Computed values

Compound  Space group  Method  Remark  Result
Ag2VO3  P21/c  r²SCAN  another spin order may be lower  magnetic moment per formula unit 1.00 μB
tetragonal TlGaS2  #140  r2SCAN+rVV10  -  net moment per formula unit 0.00 μB